First-principles data

With HSE06 + SOC, we obtain for orthorhombic Sb2SeS2 (space group Pnma) an undoped electrical conductivity over relaxation time along the a axis at 600 K of 0.0027 ×10¹⁸ per Ω m s, an undoped electrical conductivity over relaxation time along the a axis at 900 K of 0.046 ×10¹⁸ per Ω m s, a conductivity-to-relaxation-time ratio (undoped, b direction, 600 K) of 0.017 ×10¹⁸ per Ω m s, a conductivity-to-relaxation-time ratio (undoped, b direction, 900 K) of 0.39 ×10¹⁸ per Ω m s, an intrinsic electrical conductivity in the c direction divided by the relaxation time at 600 K of 0.0021 ×10¹⁸ per Ω m s and an intrinsic electrical conductivity in the c direction divided by the relaxation time at 900 K of 0.034 ×10¹⁸ per Ω m s.